First-principles data

Sc5Cu2 (C2/c) / r²SCAN / volume of the conventional unit cell: 577.9 Å³ / number of formula units Z: 4
tetragonal LaRu2P2 (I4/mmm) / HSE06 / cell volume: 173.3 Å³ / number of atoms in the cell: 10 / volume per atom: 17.33 Å³
orthorhombic MnFeNi6 (Cmmm) / r²SCAN / volume of the unit cell: 352.1 Å³ / number of formula units Z: 4
rhombohedral RhNi3Ag4 (R3m) / PBEsol / unit cell volume (hexagonal axes): 335.2 Å³ / number of atoms in the cell: 24
zinc-blende mercuric telluride / LDA / cell volume (Z = 4): 271.4 Å³ / volume per atom: 33.93 Å³
Y2Ag2ZnHgGa4 (C222) / PBEsol / unit-cell volume (20 atoms): 380.6 Å³ / volume per atom: 19.03 Å³
cubic BaSb3Te4 (Pm-3m) / PBEsol / volume of the conventional unit cell: 266.1 Å³ / number of formula units Z: 1
TiN (P-62m) / r²SCAN / cell volume V (6 atoms): 62.78 Å³
rhombohedral GdAgO2 (R-3m) / PBEsol / unit cell volume (hexagonal axes): 201.9 Å³ / number of formula units Z: 3 / volume per atom: 16.82 Å³
tetragonal In3AlN4 (I-42m) / r²SCAN / conventional cell volume: 225.6 Å³ / number of formula units Z: 2
orthorhombic Rb2CuVS4 (Fddd) / RPBE / unit-cell volume: 1963 Å³ / number of atoms in the cell: 64
orthorhombic ordered Mo0.25W0.75 (Immm) / LDA / volume of the conventional unit cell: 122.1 Å³ / number of atoms in the cell: 8 / volume per atom: 15.26 Å³
RbLaCr2O8 (P4/nnc) / r²SCAN / volume of the conventional unit cell (Z = 2): 373.2 Å³
tetragonal ordered Mg0.5Zn0.5Sc (P4mm) / PET-OMAD-S (machine-learned potential) / unit cell volume: 82.07 Å³ / number of atoms in the cell: 4
CuInTe2 (P4/mmm) / LDA / conventional cell volume (Z = 1): 94.55 Å³
C54 titanium disilicide / BLYP / cell volume (24 atoms): 360.3 Å³